Simulation summary

* CuAu-ordered InGaSb2 (space group P-4m2): r²SCAN cell volume 128.1 Å³, number of atoms in the cell 4
* AgSnGe2Te4 (space group No. 10): r²SCAN unit-cell volume (Z = 1) 217.4 Å³, volume per atom 27.17 Å³
* Fr2PIBr4 (space group I4mm): PET-MAD-S 1.6 (machine-learned potential) unit-cell volume 651.1 Å³, number of atoms in the cell 16
* Mg6ZrS8 (space group No. 225): HSE06 unit cell volume 1134 Å³, number of atoms in the cell 60, volume per atom 18.90 Å³
* Ag3Cd2BiO6 (space group No. 12): r²SCAN cell volume V 376.7 Å³, number of formula units Z 2
* In3As2P (space group No. 119): PBEsol unit cell volume 327.2 Å³, number of formula units Z 2
* elpasolite Cs2NaBiCl6: r²SCAN unit-cell volume (Z = 4) 1282 Å³, volume per atom 32.05 Å³
* LiBiO3 (space group R-3c): r²SCAN volume of the conventional unit cell (hexagonal axes) 355.8 Å³, number of formula units Z 6
* VFe (space group Pm-3m): r²SCAN (remark: doubtful) volume of the unit cell 25.37 Å³, number of formula units Z 1
* CuAsF5 (space group No. 11): r²SCAN+rVV10 volume of the conventional unit cell 187.9 Å³, number of formula units Z 2
* CrMoCN (space group No. 187): r²SCAN cell volume V 73.10 Å³, number of atoms in the cell 8
* rock salt ZrN: TPSS unit cell volume 96.83 Å³, number of formula units Z 4, volume per atom 12.10 Å³